First-principles data

DFT-r2SCAN gives Pd8SiTe2 (C2/m, #12) a real part of the dielectric function at 633 nm of -3.4 and an imaginary part of the dielectric function at 633 nm of 18. r2SCAN+rVV10 with HSE06 band edges predicts that a K monovacancy (VK) in antifluorite potassium hexachloroplatinate(IV) (remark: further charges may be stable) has a (-/0) defect level above the top of the valence band of 0.89 eV and a (-/0) defect level below the bottom of the conduction band of 2.18 eV. DFT-r2SCAN predicts that Y3Rh3Ga8 (Immm, #71) has an elastic stiffness constant C11 of 185 GPa, an elastic stiffness constant C12 of 72.4 GPa, an elastic stiffness constant C13 of 67.2 GPa, an elastic stiffness constant C22 of 157 GPa, an elastic stiffness constant C23 of 73.4 GPa and an elastic stiffness constant C33 of 177 GPa. DFT-r2SCAN predicts that CaAsP (Cc, #9) has an electric field gradient Vzz at Ca of -1.96 ×10²¹ V/m², an asymmetry parameter of the electric field gradient at Ca of 0.77, a Ca NQCC (absolute value) of 1.93 MHz, a maximum calcium nuclear quadrupole resonance (NQR) frequency of 0.388 MHz, an electric field gradient Vzz at As of -28.4 ×10²¹ V/m² and an asymmetry parameter of the electric field gradient at As of 0.45. DFT-r2SCAN predicts that YTiAs2 (R-3m, #166) has a ρλ along the worst axis of 33.6 ×10⁻¹⁶ Ω m². DFT-r2SCAN gives β-SbO2 (C2/c) (at 600 K) a cubic anharmonicity of the forces at classical thermal amplitudes as a percentage of the harmonic term of 18, a percentage contribution of four-phonon processes to the scattering of heat-carrying phonons of 10 and a percentage of lattice thermal conductivity from wave-like tunnelling of 10. r2SCAN with HSE06 band edges gives a Li self-interstitial (Li_i) in lithium hafnate (C2/c, #15) (at the allowed chemical potentials that minimize its formation energy) (remark: further charges may be stable) a formation energy E_f of the defect with charge +1 for a Fermi level at the top of the valence band of -3.53 eV and a formation energy E_f of the defect with charge 0 for a Fermi level at the top of the valence band of 1.94 eV. r2SCAN+rVV10 gives Ca4SnSe5 (C2/m) an elastic stiffness constant C44 of 29.7 GPa, an elastic stiffness constant C55 of 37.7 GPa, an elastic stiffness constant C66 of 48.3 GPa, an elastic stiffness constant C15 of -6.0 GPa, an elastic stiffness constant C25 of -10.6 GPa and an elastic stiffness constant C35 of 15.7 GPa. DFT-r2SCAN gives YPd3Pt2 (R-3m, #166) an absorption cross section per particle volume (C_abs/V) for a small sphere immersed in water, 400 to 700 nm of 18 μm²/μm³ and an absorption cross section per particle volume (C_abs/V) for a small sphere immersed in water, 700 to 1350 nm of 4.9 μm²/μm³. r2SCAN+rVV10 predicts that K2TiI4Cl2 (C2/m, #12) has a Ti NQCC (absolute value) of 31.0 MHz, a maximum titanium nuclear quadrupole resonance (NQR) frequency of 6.65 MHz, an electric field gradient Vzz at I of 28.2 ×10²¹ V/m², an asymmetry parameter of the electric field gradient at I of 0.34, an I NQCC (absolute value) of 470 MHz and a maximum iodine nuclear quadrupole resonance (NQR) frequency of 138 MHz. DFT-r2SCAN predicts that BaLa3Y2ScHfO12(010) surface (P1, #1) has a surface formation energy of 1.25 J/m2. DFT-r2SCAN gives Ac2Pt3GaSi4 (P-4m2, #115) a reflectivity (450 nm) of 43 %, a reflectivity (550 nm) of 49 %, a reflectivity (633 nm) of 49 % and a reflectivity (650 nm) of 49 %. rev-vdW-DF2 predicts that 3R-molybdenum disulphide (R3m, #160) has a calculated min. direct gap of 1.740 eV. DFT-HSE06 gives CdZn4O5 (C2/m, #12) a ⟨dNN⟩ (Cd site, 6-fold coordination) of 2.289 Å. DFT-r2SCAN gives NbMnNi (Imma, #74) a Nb 4d projected DOS at the Fermi level (states/eV per Nb atom) of 1.79, a Mn 3d projected DOS at the Fermi level (states/eV per Mn atom) of 0.65 and a Ni 3d projected DOS at the Fermi level (states/eV per Ni atom) of 0.72. AM05 predicts that Sc2NiAlO6 (R3, #146) has a total magnetic moment per atom of 0.10 Bohr magnetons per atom. DFT-HSE06 predicts that CdSiAsP (I212121, #24) has a calculated energy gap of 1.85 eV. DFT-r2SCAN predicts that KLa(NH2)4 (C2/c, #15) has a hole effective mass at 2 degrees from the crystallographic a direction of 2.7 m_0, a mh* (∥ b) of 8.0 m_0 and a valence-band hole effective mass at an angle of 2° to the reciprocal axis c* of 8.7 m_0. r2SCAN+rVV10 gives Ba2RhPtN (P4/mmm, #123) an elastic stiffness constant C11 of 116 GPa, an elastic stiffness constant C12 of 37.8 GPa, an elastic stiffness constant C13 of 28.0 GPa, an elastic stiffness constant C33 of 299 GPa, an elastic stiffness constant C44 of 15.5 GPa and an elastic stiffness constant C66 of 27.4 GPa. r2SCAN with the coupling to phonons predicts that Mg2AgB3 (Cmcm, #63) has a Sommerfeld constant γ from r2SCAN of 4.89 mJ/(mol K²). r2SCAN+rVV10 predicts that NaCmTe2 (R-3m) has a M_tot of 0.00 μB per formula unit. DFT-HSE06 gives an As–As defect pair (AsSi–AsSi) in 4H-silicon carbide (P63mc, #186) (remark: a level of As_Si–As_Si(0) may be missing) an Eb (As_Si^{•} + As_Si^{•} + 2 e⁻ → (As_Si–As_Si)^{×}, energy cost of separating the pair) of -0.19 eV. r2SCAN+rVV10 gives Ba2Cu2USe5 (C2/m, #12) an elastic stiffness constant C46 of 3.3 GPa. DFT-r2SCAN predicts that ScBe3As3 (R-3, #148) has a Bader volume averaged over Sc sites of 10.9 Å³, a Bader volume averaged over Be sites of 2.6 Å³ and a Bader volume averaged over As sites of 32.4 Å³.